DFT results

PET-OMAD-S (machine-learned potential) predicts that monoclinic Sr6Te4SSe in C2/m has a cell volume (24 atoms) of 799.8 Å³ and a volume per atom of 33.33 Å³. HSE06+D3 gives Cu2ZnSiTeS3 in P1 a cell volume of 154.7 Å³ and a number of atoms in the cell of 8. r2SCAN predicts that cubic ordered CdTe0.75Se0.25 in P-43m has a cell volume (8 atoms) of 268.6 Å³ and a volume per atom of 33.57 Å³. r2SCAN+U+rVV10 gives monoclinic Bi2CuCoO6 in Cm a cell volume (Z = 2) of 240.2 Å³. MACE-MPA-0 (machine-learned potential) gives tetragonal Y5BSe4 in I4/m a cell volume of 466.6 Å³ and a number of atoms in the cell of 20. r2SCAN predicts that trigonal Tl2SeO3 in P-3m1 has a cell volume (12 atoms) of 251.0 Å³ and a volume per atom of 20.92 Å³. PBEsol predicts that delafossite CuGaO2 in R-3m has a cell volume (hexagonal axes, Z = 3) of 131.3 Å³ and a volume per atom of 10.94 Å³. r2SCAN gives PdPtNi2 in P4/mmm a cell volume (4 atoms) of 52.03 Å³. r2SCAN+rVV10 predicts that orthorhombic KCdCl3 in Pnma has a cell volume of 516.2 Å³, a number of formula units Z of 4 and a volume per atom of 25.81 Å³. r2SCAN predicts that monoclinic Ti12FeCo3 in C2/m has a cell volume (32 atoms) of 474.1 Å³. PBE gives tetragonal Ba2ScTaO6 in P4/mmm a cell volume (10 atoms) of 143.6 Å³. r2SCAN+rVV10 gives monoclinic K2YUS4 in P2/m a cell volume of 209.0 Å³, a number of formula units Z of 1 and a volume per atom of 26.12 Å³. PBEsol gives orthorhombic Pt5NiGe3 in Amm2 a cell volume (Z = 2) of 262.9 Å³. r2SCAN gives rhombohedral RbSr3SbO6 in R-3c a cell volume (hexagonal axes, 66 atoms) of 1048 Å³ and a volume per atom of 15.88 Å³. PBEsol predicts that trigonal FeCo9Pd2 in P3m1 has a cell volume of 135.8 Å³ and a number of atoms in the cell of 12. PBEsol predicts that rock-salt TiN in Fm-3m has a cell volume of 74.30 Å³, a number of atoms in the cell of 8 and a volume per atom of 9.287 Å³. r2SCAN predicts that cubic CaLaAuGa in F-43m has a cell volume of 409.0 Å³ and a number of formula units Z of 4. PBE gives Cd2BeS2Se in Imm2 a cell volume of 271.6 Å³ and a number of formula units Z of 2. SevenNet-l3i5 (machine-learned potential) predicts that rhombohedral CrRu2Pb in R-3m has a cell volume (hexagonal axes) of 191.4 Å³ and a number of atoms in the cell of 12. MACE-MPA-0 (machine-learned potential) predicts that trigonal CdZn5O6 in P3m1 has a cell volume of 157.2 Å³ and a number of formula units Z of 1. r2SCAN, at 300 K with vibrations predicts that sphalerite ZnSe has a cell volume of 183.4 Å³ and a number of formula units Z of 4. LDA predicts that orthorhombic Pb3TiF10 in Pmmm has a cell volume of 179.2 Å³ and a number of formula units Z of 1. r2SCAN predicts that monoclinic Ca2BiSbO6 in P2_1/c has a cell volume of 273.0 Å³ and a number of atoms in the cell of 20. PBE gives orthorhombic ThIr in Pnma a cell volume (Z = 4) of 189.5 Å³. r2SCAN predicts that orthorhombic LaPd2Au in Pmma has a cell volume of 164.7 Å³, a number of atoms in the cell of 8 and a volume per atom of 20.59 Å³. r2SCAN+D4 gives triclinic C6H4O2S2 in P-1 a cell volume (28 atoms) of 346.1 Å³. PBEsol predicts that tetragonal Al6P3As2Sb in P-4m2 has a cell volume (Z = 1) of 270.4 Å³. PBE predicts that tetragonal MoOSe in P4/nmm has a cell volume (6 atoms) of 98.67 Å³. PET-OMat-S (machine-learned potential) gives cubic RbKPtCl6 in F-43m a cell volume (Z = 4) of 1034 Å³ and a volume per atom of 28.72 Å³. r2SCAN predicts that NiInGe in Pnma has a cell volume of 201.8 Å³ and a number of formula units Z of 4. LDA predicts that tetragonal Hf2O in P4_2/mnm has a cell volume (6 atoms) of 87.98 Å³. PBE predicts that tetragonal ordered Sn0.5Ge0.5O2 in P-42_1m has a cell volume of 133.6 Å³ and a number of atoms in the cell of 12.